Computed values

SbSBr [P3m1, trigonal] by LDA -> unit cell volume 78.63 Å³, number of formula units Z 1
ScIn3O6 [R3] by WC -> volume of the conventional unit cell (hexagonal axes, Z = 3) 380.0 Å³, volume per atom 12.67 Å³
ScBi2FeO6 [R3, rhombohedral] by PBE -> unit-cell volume (hexagonal axes) 406.6 Å³, number of atoms in the cell 30, volume per atom 13.55 Å³
Ni2Se [P4/nmm, tetragonal] by revTPSS -> volume of the conventional unit cell 75.96 Å³, number of atoms in the cell 6
HfTi2VO8 [P2, monoclinic] by PBE -> unit-cell volume 146.2 Å³, number of formula units Z 1
LaNiSnSi [Cmcm] by MACE-MPA-0 (machine-learned potential) -> cell volume V (16 atoms) 339.8 Å³
Li4Mg [C2/m] by MACE-MPA-0 (machine-learned potential) -> volume of the conventional unit cell 204.1 Å³, number of formula units Z 2
Lu2SbTe [C2/m] by r2SCAN -> conventional cell volume 222.2 Å³, number of atoms in the cell 8
YPtAuAg [F222, orthorhombic] by r2SCAN -> cell volume (Z = 4) 299.5 Å³, volume per atom 18.72 Å³
half-Heusler LiAuSb by r2SCAN -> conventional cell volume (12 atoms) 253.9 Å³
α-Bi2O3 by B3LYP -> unit cell volume 362.6 Å³, number of atoms in the cell 20
In4As2PSb [P-42m, tetragonal] by r2SCAN -> unit cell volume 235.1 Å³, number of formula units Z 1
CaAsSe3 [P21/c] by r2SCAN+rVV10 -> cell volume 517.4 Å³, number of atoms in the cell 20
Co [Fm-3m] by PBE -> unit cell volume 43.49 Å³, number of atoms in the cell 4
RbK6NaO [P1] by r2SCAN -> unit-cell volume 505.3 Å³, number of formula units Z 1
Gd4BiO4Cl [Cmmm, orthorhombic] by r2SCAN+rVV10 -> unit cell volume 385.0 Å³, number of formula units Z 2, volume per atom 19.25 Å³
SrBi2F8 [C2/m, monoclinic] by r2SCAN -> unit cell volume (Z = 2) 315.0 Å³
Y3CuZn2 [P4/mmm, tetragonal] by r2SCAN -> cell volume (6 atoms) 132.0 Å³
Cu2As [Fm-3m] by PBEsol -> cell volume (Z = 4) 177.7 Å³
In2Ga2As3N [Fmm2, orthorhombic] by PBEsol -> cell volume (Z = 4) 694.0 Å³
Cd4MgZnSe5Te [Cm, monoclinic] by HSE06 -> cell volume V 686.6 Å³, number of formula units Z 2
PdCu7 [Fm-3m] by HISS -> conventional cell volume (32 atoms) 396.9 Å³, volume per atom 12.40 Å³
C6H12Cl2HgN4Se3 [P-1, triclinic] by rVV10 (remark: doubtful: it relaxed to a cell whose proportions differ from the given one's by over 8%) -> unit-cell volume 728.6 Å³, number of formula units Z 2
Mo6BGe2 [P-31m] by PBEsol -> unit cell volume 143.7 Å³, number of formula units Z 1